{"formula": "ε-InSe", "case": "substitutional Mn on the In site (MnIn) (site 1 of 2), substituted fraction x = 1/16", "xc": "r2SCAN+D3(BJ)", "total spin magnetic moment of the cell [μB]": 4, "highest spin moment of any atom [μB]": 4.209}
{"formula": "NaLi2Sb", "sg": "Fm-3m", "case": "neutral Li-on-Sb antisite, 32-atom cell", "xc": "MS0", "remark": "doubtful", "total spin magnetic moment of the cell [μB]": 2}
{"formula": "KScSeTe", "sg": "R3m", "case": "neutral Se vacancy (VSe), 28 atoms per supercell", "xc": "DFT-LDA", "remark": "doubtful: the moment doesn't fit the electron count, so bands are partly filled on this k-mesh", "total spin magnetic moment of the cell [μB]": 0.922, "highest spin moment of any atom [μB]": 0.169}
{"formula": "BaLaNiBiO6", "sg": "Cm", "case": "neutral O vacancy (VO) (site 3 of 4), 30 atoms per supercell", "xc": "PBEsol+U", "remark": "doubtful: the cells may be in different spin or electronic states, so their differences needn't come from the stated change", "total spin magnetic moment of the cell [μB]": 6}